{"formula": "YCrTeO6", "sg": "P-31c", "case": "at 300 K", "xc": "r2SCAN+U", "cubic anharmonic force as a percentage of the harmonic force at classical thermal displacements": 13, "percent of heat-carrying phonon scattering due to four-phonon processes": 3, "Wigner coherence term as a percentage of total κL": 2}
{"formula": "Na5AsS4Br2", "sg": "Amm2", "xc": "r2SCAN+rVV10", "ρ_calc [g/cc]": 2.62, "energy relative to the most stable decomposition products [meV/atom]": 56, "cohesive energy (E_coh) [eV per atom]": 3.16}
{"formula": "LaZnInS3", "sg": "Pnma", "xc": "r2SCAN meta-GGA", "root mean square displacement (RMSD) of In along the crystallographic a axis at 298 K [Å]": 0.163, "root-mean-square displacement of indium atoms along b at 298 K [Å]": 0.207, "root mean square atomic displacement (In, ∥ c, 298 K) [Å]": 0.156, "root mean square displacement (RMSD) of S along the crystallographic a axis at 298 K [Å]": 0.101, "root-mean-square displacement of sulfur atoms along b at 298 K [Å]": 0.106, "root mean square atomic displacement (S, ∥ c, 298 K) [Å]": 0.108}
{"formula": "YAB (yttrium aluminium borate)", "sg": "R32", "case": "Si_B center, site 9e at 0.56 0 0.5", "xc": "HSE06 hybrid DFT", "remark": "further charges may be stable", "charge-state transition level (+/-) referenced to the VBM [eV]": 5.34, "charge-state transition level (+/-) under the CBM [eV]": 2.03}
{"formula": "NbFeB", "sg": "P-62m", "xc": "PBEsol+DMFT at 600 K with a fixed double counting", "magnetic-ion contribution to the states at the poorer edge of the DMFT gap (0 if there is no gap or a wide band sets it) [%]": 0.00}
{"formula": "Gd2GeO5", "sg": "C2/c", "xc": "r2SCAN meta-GGA", "5d orbital population per Gd atom (occupied states)": 1.1, "centre of gravity of the occupied Gd 5d states with respect to the top of the valence band [eV]": -2.23, "4f orbital population per Gd atom (occupied states)": 7.1, "centre of gravity of the occupied Gd 4f states with respect to the top of the valence band [eV]": -2.02, "4s orbital population per Ge atom (occupied states)": 0.5, "centre of gravity of the occupied Ge 4s states with respect to the top of the valence band [eV]": -6.48}
{"formula": "V4WCr5", "sg": "P4/mmm", "xc": "r2SCAN meta-GGA", "size of the spin moment per vanadium atom with spin-orbit interaction included [μB]": 0.96}
{"formula": "Li8PdO6", "sg": "R-3", "xc": "r2SCAN shifted to the HSE06 gap", "absorption threshold for vertical transitions at α = 1 μm⁻¹ [eV]": 3.62, "calculated blueshift of the absorption onset from the bandgap [eV]": 0.10, "absorption threshold for vertical transitions at α = 10 μm⁻¹ [eV]": 3.86, "direct-transition absorption coefficient α(589 nm) [per μm]": 0.00, "ideal PCE at 0.5 μm absorber thickness (direct transitions only) [%]": 0.9}
{"formula": "MnGeN2", "sg": "R-3m", "xc": "DFT (PBEsol)", "remark": "not the ground state", "electronic DOS in a window of about ±0.4 eV centered on the Fermi energy [states/eV per atom]": 0.522, "largest single-site spin moment (m_max) [μB]": 2.388, "experiment": "MnGeN2 (phase not stated): ordered moment 4.8 μB (for Mn, 4.2 K)"}
{"formula": "Ag2CuAl", "sg": "P4mm", "xc": "r2SCAN meta-GGA", "spectral width of the hyperbolic regime [eV]": 0.00, "interband ε2 averaged over 800–2500 nm": 30}
{"formula": "brookite (titanium(IV) oxide)", "case": "(0 1 0)-oriented surface, 9.2 Å film", "xc": "r2SCAN meta-GGA", "E_vac − E_CBM [eV]": 5.26, "experiment": "TiO2 (rutile, P42/mnm): surface electron affinity 4 eV"}
{"formula": "C18H18ClNO", "sg": "P-1", "xc": "r2SCAN+rVV10", "volume per atom [Å^3/atom]": 9.3}
{"formula": "Zr6AgSb2", "sg": "P-62m", "xc": "r2SCAN meta-GGA", "mean Bader charge on zirconium atoms [e]": 0.98, "mean Bader charge on silver atoms [e]": -2.11, "mean Bader charge on antimony atoms [e]": -1.87}
{"formula": "Y6WO12", "sg": "R-3", "case": "O_i center", "xc": "r2SCAN with HSE06 band edges", "number of unpaired spins in charge state +2": 0.00, "number of unpaired spins in charge state +1": 1, "number of unpaired spins in charge state 0": 0.00, "number of unpaired spins in charge state -2": 0.00}
{"formula": "Am6TeO12", "sg": "R-3", "xc": "r2SCAN meta-GGA", "5p orbital population per Te atom (occupied states)": 1.3, "centre of gravity of the occupied Te 5p states with respect to the top of the valence band [eV]": -7.56, "2p orbital population per O atom (occupied states)": 4.8, "centre of gravity of the occupied O 2p states with respect to the top of the valence band [eV]": -4.43}
{"formula": "BaSrGe4", "sg": "Immm", "xc": "r2SCAN meta-GGA", "spectral position of the reflectivity minimum [nm]": 630, "reflectivity at the bottom of the spectral dip [%]": 36}